First-principles data

We ran MS2 on zinc-blende ZnS (space group F-43m, No. 216) and found that its conventional cell volume is 155.8 Å³, its number of formula units Z is 4 and its volume per atom is 19.47 Å³. We ran HSE06 on Fe2Ga3 (space group P-3m1, No. 164) and found that its cell volume is 77.05 Å³ and its number of atoms in the cell is 5. We ran PBEsol on In5Sn (space group R32, No. 155) and found that its cell volume V (hexagonal axes) is 464.7 Å³, its number of formula units Z is 3 and its volume per atom is 25.82 Å³. When Sr2HfTiO6 (space group Amm2, No. 38) is calculated with LDA, the cell volume V is 251.9 Å³, the number of formula units Z is 2 and the volume per atom is 12.60 Å³. When Cd2Sn2S3Te (space group Pmmm, No. 47) is calculated with SevenNet-l3i5 (machine-learned potential), the cell volume is 196.1 Å³, the number of formula units Z is 1 and the volume per atom is 24.52 Å³. When CsK3Br4 (space group Cmmm) is calculated with r2SCAN+rVV10, the cell volume V is 609.3 Å³, the number of atoms in the cell is 16 and the volume per atom is 38.08 Å³. When Cd2SeTe (space group P3m1) is calculated with PET-OMAD-S (machine-learned potential), the unit cell volume is 124.5 Å³ and the number of formula units Z is 1. We ran r2SCAN+D3(BJ)-ATM+SOC on ScAlCl6 (space group C2, No. 5) and found that its conventional cell volume is 388.3 Å³, its number of atoms in the cell is 16 and its volume per atom is 24.27 Å³.